DFT results

Ta₄Mo₂Fe₇ [R-3m]
functional: DFT-r2SCAN
cell volume (hexagonal axes): 544.4 Å³
number of atoms in the cell: 39

MgCu2 [Fd-3m]
functional: DFT-PBEsol
cell volume (24 atoms): 333.7 Å³

Mn₃Co₄Al [Cmcm]
functional: DFT-r2SCAN
cell volume: 364.6 Å³
number of atoms in the cell: 32
volume per atom: 11.39 Å³

Sr₄Cd₂As₂Se₃ [P-3m1]
functional: r2SCAN+rVV10
cell volume: 619.5 Å³
number of atoms in the cell: 22
volume per atom: 28.16 Å³

α-NiS [P63/mmc]
functional: DFT-r2SCAN
cell volume: 52.63 Å³
number of atoms in the cell: 4

Zr4GeC2S [P-6m2]
functional: DFT-r2SCAN
cell volume: 128.4 Å³
number of atoms in the cell: 8

Pd2As2O7 [C2/c]
functional: DFT-r2SCAN
cell volume (Z = 4): 595.3 Å³

ThOS (thorium oxysulfide) [P4/nmm]
functional: HSEsol
cell volume (6 atoms): 103.5 Å³
volume per atom: 17.25 Å³

Sc₂(SeO₃)₃ (scandium selenite) [P6₃/m]
functional: r2SCAN+rVV10
cell volume: 424.5 Å³
number of formula units Z: 2

Pt₂Cu₂InAl [P-6m2]
functional: DFT-PBE
cell volume: 90.01 Å³
number of atoms in the cell: 6

Pd₃Te₄ [C2/m]
functional: r2SCAN+D3(BJ)
cell volume: 323.7 Å³
number of atoms in the cell: 14

Pb₂SnS₃ [Pmmn]
functional: PET-MAD-S 1.6 (machine-learned potential)
cell volume (Z = 2): 318.9 Å³
volume per atom: 26.57 Å³

MnAl₂ [Fddd]
functional: DFT-r2SCAN
remark: doubtful
cell volume (24 atoms): 338.5 Å³

TiCu₃ [Fm-3m]
functional: DFT (LDA)
cell volume (Z = 4): 192.7 Å³

Mn₂NiCu [R3m]
functional: DFT-r2SCAN
cell volume (hexagonal axes, 12 atoms): 128.4 Å³

SrZnO₂ (strontium zinc oxide) [Pnma]
functional: DFT-PBEsol
remark: doubtful: this method may have relaxed the cell to another structure than the given one
cell volume: 209.1 Å³
number of formula units Z: 4
volume per atom: 13.07 Å³